CoCu3Al3 [R3m] was studied in HISS (remark: another spin order may be lower), where its total magnetic moment equals 1.83 μB per formula unit.
Co6MgP4 [P-6m2, #187] was studied in r2SCAN, where its total spin moment per formula unit equals 1.99 μB.